Computed values

Task: estimate the r2SCAN result for fluorite-type PtSn2 (space group Fm-3m).
Answer: lowest zone-center optical phonon frequency (negative if imaginary) 128.2 cm-1

Task: estimate the r2SCAN result for Sr2Ag2NpS5 (space group C2/m).
Answer: hull distance 0.0 meV per atom, cohesive energy Ec 4.46 eV per atom, density 5.52 g/cm3 and heat of formation with spin-orbit effects included -1.605 eV per atom

Task: estimate the r²SCAN+rVV10 result for Hf–Ba–Si–Al–O glass (16.4 at.% Hf, 10.1 at.% Ba, 7.4 at.% Si, 3.4 at.% Al and 62.8 at.% O) (remark: a learned potential made the glass).
Answer: average BEC of Al 2.77 e, average BEC of Ba 2.76 e, average BEC of Hf 4.51 e, average BEC of O -2.15 e and average BEC of Si 3.22 e

Task: estimate the r²SCAN+rVV10 result for C24H28O11S2 (space group No. 5).
Answer: elastic stiffness constant C44 5.0 GPa, elastic stiffness constant C55 5.7 GPa, elastic stiffness constant C66 4.4 GPa, elastic stiffness constant C15 2.9 GPa, elastic stiffness constant C25 -1.3 GPa and elastic stiffness constant C35 2.4 GPa

Task: estimate the r2SCAN result for Bi4O11V2 (space group No. 8) (remark: signs depend on the cell's orientation).
Answer: e31 coefficient 0.70 C/m2, e32 coefficient 1.00 C/m2, e33 coefficient 2.24 C/m2 and e35 coefficient -0.68 C/m2

Q: What does PBEsol give for Fe2MnNi (space group No. 187) (remark: doubtful)?
A: The theoretical energy band gap is 0.00 eV.

Task: estimate the HSE06 result for the (101) facet of BaCaSi (space group No. 62) (outermost layer Ba, subsurface Si, Ba and Ca, from the bulk band edges).
Answer: surface ionisation energy 2.57 eV

Q: What does r²SCAN+rVV10 give for the (001) facet of MgSb2Sn2 (space group No. 36) (remark: perhaps lowered by a distortion)?
A: The E_surf is 0.42 J m⁻².

Q: What does HSE06 give for CaO7P2Pt (space group No. 74)?
A: The theoretical energy band gap is 2.01 eV.

Q: What does r²SCAN+SOC give for P2Se6Zr (space group No. 146)?
A: The Seebeck coefficient S of the undoped material at 900 K is 44 μV K⁻¹.

Q: What does r2SCAN give for the (001) facet of GeSn3 (space group No. 115) (outermost layer Sn, subsurface Sn and Ge and, on the other side, outermost layer Sn, subsurface Ge)?
A: The mean surface energy γ is 0.72 J m⁻² and the mean direction-averaged surface stress (tensile positive) is 0.6 N/m.

Q: What does WC give for AuMgSr2 (space group No. 38)?
A: The theoretical energy band gap is 0.00 eV.

Task: estimate the r2SCAN result for B2BaGeSe6 (space group No. 1).
Answer: hull distance 0.0 meV per atom, cohesive energy Ec 4.06 eV per atom and density 5.02 g/cm3

Q: What does r²SCAN+rVV10 give for Cl8HgNa3Tl3 (space group No. 166)?
A: The main component Vzz of the EFG tensor at Na is 0.21 ×10²¹ V/m², the asymmetry parameter of the electric field gradient at Na is 0.07, the size of the Na NMR quadrupolar coupling CQ is 0.519 MHz, the highest Na NQR frequency is 0.260 MHz and the main component Vzz of the EFG tensor at Tl is -7.64 ×10²¹ V/m².

Q: What does HSE06 give for C2PSiV4 (space group No. 187)?
A: The DOS within ~0.2 eV of EF is 0.365 states/eV per atom.

Q: What does HSE06 give for CdInS4Y (space group No. 74)?
A: The theoretical energy band gap is 2.14 eV.

Q: What does r²SCAN+U+rVV10 give for Co(AsF6)2 (cobalt hexafluoroarsenate) (space group No. 2)?
A: The elastic stiffness constant C44 is 20.9 GPa, the elastic stiffness constant C55 is 19.2 GPa, the elastic stiffness constant C66 is 19.5 GPa, the elastic stiffness constant C14 is -4.5 GPa, the elastic stiffness constant C15 is -1.5 GPa and the elastic stiffness constant C16 is -1.9 GPa.

Q: What does r2SCAN give for SbSi2Ti5 (space group No. 140)?
A: The interband ε2 at 3 eV is 12 and the interband ε2 at 5 eV is 9.6.

Task: estimate the r²SCAN+U result for Na2NiV2O4F6·2H2O (space group P21/c).
Answer: effective density of states in the valence band at room temperature 3.4e+20 per cm³, spacing between the uppermost valence band and the next one of like spin 0.00 eV and energy offset to the valence-band maximum of the other spin channel 0.13 eV

Task: estimate the BLYP result for Al6Co2CuRh2Ru (space group No. 25) (remark: doubtful: it includes the strain energy of another functional's geometry).
Answer: enthalpy of formation -0.68 eV per atom

Q: What does MS0 give for Au5Ba2Sb3 (space group No. 115)?
A: The DOS within ~0.4 eV of EF is 0.331 states/eV per atom.

Task: estimate the PBEsol result for In (indium metal) (space group No. 139) (under biaxial strain of -1.5% in the (100) plane).
Answer: intrinsic resistivity at 300 K 6.8 uOhm cm
As measured, unstrained In (I4/mmm) has a resistivity of 8.33 μΩ cm (273 K).

Task: estimate the HSE06 result for HfWSe2Te2 (space group P3m1) (on the lattice of VWSe2Te2).
Answer: DOS within ~0.2 eV of EF 0.265 states/eV per atom

Task: estimate the r²SCAN shifted to the HSE06 gap result for CdGeAsP (space group I212121).
Answer: theoretical absorption threshold measured from the band-gap energy 0.19 eV, direct optical absorption onset E_onset at 10 μm⁻¹ 2.17 eV, α_dir(589 nm) 8.0 per μm and ideal solar cell efficiency for a 0.5 μm thick absorber with direct absorption only 27.5 %

Q: What does r²SCAN+rVV10 give for the (110) facet of AgAlHg2Te4 (space group No. 121) (outermost layer AgAlTe2, subsurface Te and, on the other side, outermost layer Te, subsurface 2 Hg)?
A: The mean surface energy γ is 0.35 J m⁻² and the mean direction-averaged surface stress (tensile positive) is 0.4 N/m.

Task: estimate the r2SCAN result for AgPtY (space group No. 2).
Answer: main component Vzz of the EFG tensor at Y -2.93 ×10²¹ V/m², asymmetry parameter of the electric field gradient at Y 0.98, main component Vzz of the EFG tensor at Ag -3.33 ×10²¹ V/m² and asymmetry parameter of the electric field gradient at Ag 0.74

Task: estimate the r2SCAN result for AgBa8Ga2 (space group No. 12).
Answer: bulk modulus K 14 GPa

Task: estimate the r2SCAN result for AgLa2Ni4P3 (space group No. 115) (remark: metallic, and in good metals electrons carry most of the heat).
Answer: bulk/shear modulus ratio 3.21, longitudinal sound velocity vL 5.11 km s⁻¹, vt 2.40 km s⁻¹, Debye velocity 2.70 km s⁻¹, θD 319 K and minimum lattice contribution to the thermal conductivity 0.87 W/(m·K)

Task: estimate the HSE06 result for CsSbSe2 (space group P21/c).
Answer: theoretical energy band gap 1.98 eV

Q: What does r2SCAN give for Na3S6Sr2Ta (space group No. 12)?
A: The enthalpy of formation is -1.68 eV per atom.

Task: estimate the r2SCAN result for BCo4La (space group No. 191).
Answer: magnetic moment 0.71 μB per atom
Measurements on BCo4La (P6/mmm) find a saturation moment per atom of 0.533 μB (CeCo4B type).

Task: estimate the r2SCAN result for Sn2(PO4)Cl (space group Ama2).
Answer: dimensionless Fröhlich hole–phonon coupling constant 3.59, binding energy of the hole polaron 135 meV, effective mass of the hole polaron 1.6 m_0 and average LO phonon energy 36 meV